r2SCAN+rVV10 predicts that Ta2PdSe2S4 in C2/m, no. 12 (at a temperature of 300 K) has a lattice thermal conductivity of 16 W/(m K), an isotopically pure lattice thermal conductivity of 17 W/(m K), a lattice thermal conductivity in 100 nm grains of 8.0 W/(m K), a lattice thermal diffusivity of 8.9 mm²/s, an isochoric heat capacity of 1.84 MJ/(m³ K) and a heat capacity weighted anharmonic linewidth percent of frequency of 0.92. LDA predicts that LaAlPb2 in P-3m1, no. 164 (remark: doubtful: this method may have relaxed the cell to another structure than the given one) has a volume of 28.1 Å³ per atom. r2SCAN+rVV10 predicts that Tl4OIF in P2_1/m, no. 11 has a nearest neighbours (Tl–O) of 2.29 Å, a nearest neighbours (Tl–F) of 2.48 Å and a nearest neighbours (Tl–I) of 3.46 Å. r2SCAN+rVV10 predicts that Na4SnTe4 in P212121 has a band centre from the valence band top (filled shells, Te 5p) of -1.48 eV. PBEsol gives Sr4GeS5 in I4 (at 1 GPa) a volume of 25.1 Å³ per atom. HSE06 gives the MnSiO3 (1 1 0) surface in C2/c, no. 15 (O termination above Mn, from the bulk band edges) a surface ionization energy of 7.13 eV. HSE06 gives CdZn7Se8 in F-43m an electronic permittivity of 6.07, a refractive index of 2.46, a birefringence of 0.000, a reflectance below the gap of 0.179 and an electronic polarisability of 56.3 Å³ per formula unit. HSE06 gives Rb5CmO4 in Pmmn, no. 59 a calculated least direct gap of 2.61 eV and a calculated band gap with spin-orbit coupling of 2.08 eV.